Calculated properties

amorphous SnO2, interstitial Cu, mean over sites
functional: HSE06
remark: this method missed its lab check; a learned potential made the glass; often inside a band
vertical CTL (+2 → +3) vs. VBM: -0.56 eV
unrelaxed charge transition level, energy below E_CBM, +2 → +3 in the +2 geometry: 2.86 eV